Simulation summary

Formula, Space group, Functional, Result
rhombohedral Al5Ga2, "R-3m, No. 166", r2SCAN, magnetic moment 0.00 μB per formula unit
Zr12AlSn3, P4/mmm, r2SCAN, total spin moment 0.00 μB/formula unit